Calculated properties

When Nb8Fe [I4/mmm, #139] is calculated with r²SCAN (remark: the magnetic order is undecided), the largest atomic moment is 2.14 μB, the magnetisation is 0.03 T, the size of the spin polarisation at Fermi level is 8 % and the lead of parallel spins over the best other order is 1 meV per magnetic atom. When Rh2TiGa [Fm-3m, #225] is calculated with r²SCAN, the volume is 14 Å³/atom. When LaAgGa2 [R-3m, #166] is calculated with vdW-DF2, the formation energy is -0.4 eV/atom. When the molybdenum disilicide/H-terminated diamond(110) contact is calculated with r²SCAN, the interface energy is 1.41 J/m². We ran PET-MAD-S 1.6 (machine-learned potential) on InAl3N2As2 [P3m1, #156] and found that its lowest optical phonon at the zone centre (negative if imaginary) is 56.52 cm⁻¹. We ran r²SCAN on RbLiCrO4 [P31c] and found that its powder d is 1.46 pm/V, its largest d with pump and harmonic polarised alike is 2.72 pm/V and its Miller ratio is 0.302 pm/V. We ran r²SCAN on Y2PtSn [P21/m, #11] and found that its elastic constant (C11) is 148 GPa, its elastic constant (C12) is 62.8 GPa, its elastic constant (C13) is 38.6 GPa, its elastic constant (C22) is 136 GPa, its elastic constant (C23) is 85.3 GPa and its elastic constant (C33) is 105 GPa. When Be8SeO7 [P3m1, #156] is calculated with r²SCAN, the mean electron effective mass is 0.59 m_e.